Simulation summary

According to HSE06+D3, LiCuMgSnS4 in I-4 has a cell volume of 326.1 Å³, a number of formula units Z of 2 and a volume per atom of 20.38 Å³. At the r²SCAN+rVV10 level, potassium copper oxide (KCu3O2) in P-3m1 shows a cell volume of 104.0 Å³ and a number of atoms in the cell of 6. According to DFT-PBEsol, CsBrF in I4/mmm has a cell volume (Z = 4) of 358.8 Å³. According to DFT (LDA), diiron silicide in P-3m1 has a cell volume of 60.63 Å³, a number of atoms in the cell of 6 and a volume per atom of 10.10 Å³. According to DFT-PBEsol, Ti2NbSn intermetallic in Cmcm has a cell volume of 279.3 Å³ and a number of atoms in the cell of 16. According to optB88-vdW, alpha-titanium has a cell volume (2 atoms) of 34.04 Å³. At the DFT-PBEsol level, FeSnPb intermetallic in Ima2 shows a cell volume of 235.9 Å³, a number of atoms in the cell of 12 and a volume per atom of 19.66 Å³. At the DFT-r2SCAN level, titanium niobium nitride (TiNbN2) in Pmma shows a cell volume (8 atoms) of 80.74 Å³. According to SevenNet-0 (machine-learned potential), orthorhombic MgSiN2 in Pna21 has a cell volume of 173.6 Å³, a number of atoms in the cell of 16 and a volume per atom of 10.85 Å³. At the r²SCAN+rVV10 level, CONBr in Cmc21 shows a cell volume (Z = 4) of 284.2 Å³. According to DFT-PBE, TiPt3 intermetallic in Pmmn has a cell volume of 123.4 Å³ and a number of atoms in the cell of 8. At the DFT-r2SCAN level, Rb2FeCrS4 in Fddd shows a cell volume (Z = 8) of 1748 Å³ and a volume per atom of 27.32 Å³. At the DFT-PBEsol level, Ga3BSb4 in R3m shows a cell volume (hexagonal axes, Z = 3) of 619.6 Å³. At the DFT-r2SCAN level, WO3 in P-421m shows a cell volume of 223.0 Å³, a number of formula units Z of 4 and a volume per atom of 13.94 Å³. At the DFT-r2SCAN level, mercury zinc oxide (Hg2ZnO3) in Cmc21 shows a cell volume (Z = 4) of 369.0 Å³. According to SevenNet-0 (machine-learned potential), Pb2BiTaO6 in R-3 has a cell volume (hexagonal axes, 30 atoms) of 469.3 Å³.